DFT results

Al2SiS (space group I-42d); r2SCAN meta-GGA; unit-cell volume 346.4 Å³; number of formula units Z 4
RhCaO6Br (space group P312); MS2; unit-cell volume (Z = 1) 110.9 Å³; volume per atom 12.33 Å³
Ni2RuW5 (space group P-4m2); HSEsol; unit-cell volume 111.3 Å³; number of atoms in the cell 8; volume per atom 13.91 Å³
Hg8S5Se3 (space group P3m1); Stillinger-Weber (force field); unit-cell volume (16 atoms) 419.1 Å³
CuSn3 (space group Pm-3m); PET-OMat-S (machine-learned potential); unit-cell volume (Z = 1) 95.35 Å³
B4O5S (space group P21/m); r²SCAN+rVV10; unit-cell volume 243.2 Å³; number of atoms in the cell 20
SnInZnN3 (space group Cc); DFT (PBEsol); unit-cell volume (24 atoms) 338.4 Å³
HgAg2GeSe4 (space group Pmn21); N12; unit-cell volume 421.8 Å³; number of atoms in the cell 16; volume per atom 26.36 Å³
antifluorite Rb2Te (space group Fm-3m); DFT (PBEsol); unit-cell volume (12 atoms) 600.7 Å³
CrCu3Se4 (space group I-42m); r2SCAN meta-GGA; unit-cell volume (16 atoms) 331.7 Å³; volume per atom 20.73 Å³
CdLuCsSe3 (space group Cmcm); r²SCAN+rVV10; unit-cell volume (24 atoms) 725.3 Å³; volume per atom 30.22 Å³
Li4Rb3KTe4 (space group Amm2); HSE06 hybrid DFT; unit-cell volume 765.2 Å³; number of formula units Z 2
UGa2NaI8 (space group P2/m); r²SCAN+U; unit-cell volume 482.6 Å³; number of formula units Z 1
Ag2SeO4 (space group Fddd); r2SCAN meta-GGA; unit-cell volume 825.8 Å³; number of formula units Z 8; volume per atom 14.75 Å³
LiTlSiF6 (space group P312); r2SCAN meta-GGA; unit-cell volume (9 atoms) 131.1 Å³
NbTaN2 (space group P-6); DFT (PBE); unit-cell volume 139.0 Å³; number of atoms in the cell 12; volume per atom 11.59 Å³
Fe (space group I4/mmm); r2SCAN meta-GGA; unit-cell volume 23.16 Å³; number of atoms in the cell 2
C9H18O5 (space group P21); r²SCAN+rVV10; unit-cell volume 458.2 Å³; number of atoms in the cell 64; volume per atom 7.160 Å³
Ag8Re (space group I4/mmm); r²SCAN+rVV10; unit-cell volume 303.4 Å³; number of atoms in the cell 18
Sn2CdPbSe4 (space group Cccm); PET-MAD-S 1.6 (machine-learned potential); unit-cell volume 859.1 Å³; number of atoms in the cell 32
InK2CsCl6 (space group R-3); Hartree-Fock; unit-cell volume (hexagonal axes, 30 atoms) 1147 Å³
Li7H3O2 (space group I4/mmm); r2SCAN meta-GGA; unit-cell volume (24 atoms) 235.4 Å³; volume per atom 9.810 Å³
Ga7BAs8 (space group Pm); r2SCAN meta-GGA; unit-cell volume (16 atoms) 342.7 Å³
PbHf2Ca3O9 (space group P-3m1); r2SCAN meta-GGA; unit-cell volume 211.3 Å³; number of formula units Z 1; volume per atom 14.08 Å³